{"formula": "hexagonal Y-Ir-Pd-Sn compound Y3IrPd2Sn3", "sg": "P-62m, hexagonal", "xc": "r2SCAN", "principal component of the electric field gradient at the tin site [×10²¹ V/m²]": 7.17, "EFG asymmetry parameter η at the Sn site": 0.07}
{"formula": "orthorhombic Zr-Ta-Ti compound ZrTaTi6", "sg": "Amm2, orthorhombic", "xc": "MACE-MPA-0 (machine-learned potential)", "bulk modulus B [GPa]": 134}
{"formula": "bulk 2H-MoS2", "case": "Ge_i migration, doubly positive", "xc": "HSE06", "remark": "r2SCAN's barrier changed by -0.16 eV from the smaller supercell to the larger, so it may not be converged in the cell's size", "migration barrier in the (0 0 1) plane [eV]": 1.26}
{"formula": "tetragonal ZnCuAgSiTe4", "sg": "I-4, tetragonal", "case": "Al_Si center", "xc": "DD-RSH-CAM", "(−/0) defect level above the top of the valence band [eV]": 0.04, "(−/0) defect level below the bottom of the conduction band [eV]": 1.13}
{"formula": "Sc3AsTe3", "sg": "I4132", "case": "temperature: 300", "xc": "r2SCAN", "remark": "without scattering by electrons", "LTC in the direction of easiest heat flow at 300 K from the phonon Boltzmann equation at the r2SCAN level [W/m-K]": 3.74, "isotropic average of the lattice thermal conductivity tensor at 300 K without isotopic disorder (phonon Boltzmann equation, r2SCAN meta-GGA) [W/m-K]": 3.78, "BTE-calculated LTC along the a axis at 300 K using r2SCAN [W/m-K]": 3.74, "κL along b at 300 K (r2SCAN, phonon BTE) [W/m-K]": 3.74, "lattice contribution to the c-axis thermal conductivity at 300 K from Boltzmann transport theory at the r2SCAN level [W/m-K]": 3.74}
{"formula": "orthorhombic Sc-Ni-Pb compound Sc2Ni2Pb", "sg": "Immm, orthorhombic", "xc": "PET-OMat-S (machine-learned potential)", "remark": "without LO-TO splitting", "highest optical phonon frequency at Γ [cm^-1]": 259}
{"formula": "hexagonal barium silver arsenide BaAgAs", "sg": "P6_3/mmc, hexagonal", "case": "Ni_Ag center, at the allowed chemical potentials that minimize its formation energy", "xc": "r2SCAN+rVV10 with HSE06 band edges", "formation energy at the VBM for charge state +1 [eV]": 1.24, "formation energy at the VBM for charge state 0 [eV]": 0.49, "formation energy at the VBM for charge state -1 [eV]": 0.69}
{"formula": "cubic manganese tin oxide Mn7SnO12", "sg": "Pa-3, cubic", "xc": "r2SCAN+U", "net spin moment [μB per atom]": 1.45}
{"formula": "trigonal TiLaSbO6", "sg": "P-31c, trigonal", "xc": "r2SCAN shifted to the HSE06 gap", "n(E ⊥ c) at 589 nm": 2.05, "c-axis refractive index at 589 nm": 1.98}
{"formula": "langasite-type NbGa3Sr3Si2O14", "xc": "r2SCAN", "highest phonon frequency ω_max [cm^-1]": 1037, "zone-center wavenumber νLO of the highest longitudinal mode [cm^-1]": 1034, "⟨ωph⟩ [cm^-1]": 396, "θD (from mean phonon frequency) [K]": 759, "largest phonon band gap [cm^-1]": 66, "zero-point vibrational energy [meV/atom]": 73.6}
{"formula": "ZrN(100) with a Be(0001) overlayer", "xc": "r2SCAN+rVV10", "ideal work of separation [J/m2]": 2.33, "smallest cross-interface atomic separation [Å]": 1.78, "ΔΦ (Be relative to ZrN) [eV]": 3.28}
{"formula": "orthorhombic Ta-Rh compound TaRh", "sg": "Pmma, orthorhombic", "xc": "r2SCAN", "density ρ [g/cm^3]": 15.08, "mean nearest-neighbour (NN) spacing [Å]": 2.746, "lattice parameter a [Å]": 13.70, "unit-cell parameter b [Å]": 2.848, "c [Å]": 4.806, "Ta-site bond length averaged over the 12 nearest neighbours [Å]": 2.812}